DFT results

Within r²SCAN+rVV10, harmonic, Ti2PbC (P6_3/mmc) is found to have a ratio of upper to lower edge energy of the lowest-energy phonon gap with the r2SCAN meta-GGA (taken as 1 if gapless) of 1.55, a vibrational zero-point energy at the r²SCAN level of 54.0 meV/atom and a harmonic vibrational entropy at 298 K from r2SCAN of 98.4 J/(mol K).

Hf4MnFe3 (P4/mmm) (under an applied pressure of 8 GPa) was studied in PBEsol+DMFT, where its linear specific heat coefficient γ equals 17.808 mJ/(mol K²).